LaAlSeS (Pm, no. 6) by hybrid DFT (HSE06) => unit cell volume 94.48 Å³, number of formula units Z 1
francium rubidium selenide FrRbSe4 (C2/m, no. 12) by DFT-PBEsol => unit cell volume (Z = 2) 400.5 Å³
B2 rhodium aluminide by DFT (r2SCAN) => unit cell volume 26.52 Å³, number of atoms in the cell 2
trigonal tellurium by SevenNet-l3i5+D3(BJ) (machine-learned potential) (remark: doubtful: it relaxed to a cell whose proportions differ from the given one's by over 8%) => unit cell volume 93.25 Å³, number of atoms in the cell 3
AlBN2 (Cm) by PET-OMat-S (machine-learned potential) => unit cell volume 141.4 Å³, number of formula units Z 4, volume per atom 8.838 Å³
ScIn3(PO4)4 (P-4m2, no. 115) by DFT (r2SCAN) => unit cell volume (Z = 1) 261.1 Å³
Ti6MoW3Rh2 (I4mm) by SG4 => unit cell volume 363.0 Å³, number of atoms in the cell 24
lanthanum niobate (LaNbO4) (P-4m2, no. 115) by DFT (r2SCAN) => unit cell volume 75.49 Å³, number of atoms in the cell 6
ScMg5Ga6 intermetallic (Immm, no. 71) by DFT (r2SCAN) => unit cell volume (Z = 2) 440.2 Å³
GePb8C3 (P3m1, no. 156) by rev-vdW-DF2 => unit cell volume (12 atoms) 317.9 Å³, volume per atom 26.50 Å³
Heusler LaAu2In by DFT (r2SCAN) => unit cell volume (16 atoms) 373.4 Å³
K4BiPO5 (Amm2, no. 38) by PBEsol+D3 => unit cell volume 459.9 Å³, number of atoms in the cell 22
lanthanum hexaboride (LaB6) (Pm-3m, no. 221) by DFT-PBEsol => unit cell volume 70.45 Å³, number of formula units Z 1
Lu4Ir7Ge4B2 (I4/mmm, no. 139) by DFT-PBE => unit cell volume (34 atoms) 558.6 Å³
Y3IrPd2Al3 intermetallic (P-62m, no. 189) by DFT (r2SCAN) => unit cell volume 177.1 Å³, number of atoms in the cell 9
Lu2AgAsTe2 (R-3m) by r2SCAN+rVV10 => unit cell volume (hexagonal axes, 18 atoms) 461.3 Å³
NiPtCu2 intermetallic (I4/mmm, no. 139) by MACE-MPA-0 (machine-learned potential) => unit cell volume 101.9 Å³, number of formula units Z 2
CaLaNi2Si4 (Amm2) by DFT-PBEsol => unit cell volume (16 atoms) 271.6 Å³
lithium copper phosphide Li2CuP (Fm-3m, no. 225) by vdW-DF-cx => unit cell volume 199.3 Å³, number of formula units Z 4
spinel CdAl2S4 (Fd-3m) by HSEsol => unit cell volume 1065 Å³, number of formula units Z 8, volume per atom 19.01 Å³
Sc2TaOs5B2 (P4/mbm) by DFT (r2SCAN) => unit cell volume 277.0 Å³, number of atoms in the cell 20, volume per atom 13.85 Å³
Rb6GaBAs4 (C2, no. 5) by hybrid DFT (HSE06) => unit cell volume 929.1 Å³, number of formula units Z 2
VWSe3Te (P3m1, no. 156) by rVV10 => unit cell volume 134.9 Å³, number of atoms in the cell 6, volume per atom 22.49 Å³
cadmium zinc telluride CdZn3Te4 (P-4m2, no. 115) by SevenNet-0 (machine-learned potential) => unit cell volume (8 atoms) 249.1 Å³
aluminium sulfide (Al2S3) (Cc, no. 9) by DFT (r2SCAN) => unit cell volume (20 atoms) 438.0 Å³
scandium aluminate (ScAlO3) (R3c, no. 161) by DFT-PBEsol => unit cell volume (hexagonal axes, Z = 6) 292.5 Å³
barium lead tin oxide BaPbSn2O6 (Pmm2, no. 25) by DFT (r2SCAN) => unit cell volume (10 atoms) 139.7 Å³
cadmium molybdenum fluoride CdMoF6 (R-3, no. 148) by CHGNet 0.3.0 (machine-learned potential) => unit cell volume (hexagonal axes) 398.9 Å³, number of atoms in the cell 24, volume per atom 16.62 Å³
Na4BaSb2 (R-3m) by hybrid DFT (HSE06) => unit cell volume (hexagonal axes, Z = 3) 663.0 Å³
PtTiCu2 intermetallic (Cmmm, no. 65) by OFR2 => unit cell volume (Z = 2) 108.0 Å³
PS (P21/c, no. 14) by r2SCAN+rVV10 => unit cell volume 767.7 Å³, number of formula units Z 16
Hf2Pt2Co2ZnGa (P-4m2, no. 115) by MACE-MPA-0 (machine-learned potential) => unit cell volume (8 atoms) 120.9 Å³